{"compound": "AlGaTl2Te4", "space_group": "I-42m, no. 121", "method": "r²SCAN+rVV10", "magnetic moment per formula unit [μB]": 0.00}
{"compound": "ferrosilite (FeSiO3)", "space_group": "Pbca, no. 61", "method": "r²SCANh", "remark": "in its own antiferromagnetic order", "magnetic moment per formula unit [μB]": 0.00}